{"formula": "Ti4Sb3Te", "sg": "P63/mmc", "xc": "DFT (r2SCAN)", "magnetic moment [μB per formula unit]": 0.00}
{"formula": "Ag8AuTa7F48", "sg": "C2/m", "xc": "DFT (r2SCAN)", "total spin moment [μB per formula unit]": 0.00}
{"formula": "Rb4IrS4", "sg": "C2/m", "xc": "DFT (r2SCAN)", "remark": "not the ground state", "net magnetic moment [μB per formula unit]": 3.00}
{"formula": "HfTaTiO6", "sg": "Imm2", "xc": "r²SCAN+rVV10", "remark": "another spin order may be lower", "total magnetic moment [μB per formula unit]": 1.00}
{"formula": "PbLa3Te3", "sg": "C2", "xc": "r²SCAN+rVV10", "total magnetic moment [μB per formula unit]": 0.00}
{"formula": "VMnFe", "sg": "P4/nmm", "xc": "DFT (LDA)", "remark": "doubtful: the cell isn't fully relaxed; another spin order may be lower", "magnetic moment [μB per formula unit]": 0.66}
{"formula": "TiMn3RuP4", "sg": "C2/m", "xc": "r²SCAN+rVV10", "total magnetic moment [μB per formula unit]": 0.00}
{"formula": "NaCdZn2GaSe4S", "sg": "P212121", "xc": "DFT (r2SCAN)", "total magnetic moment per formula unit [μB]": 0.00}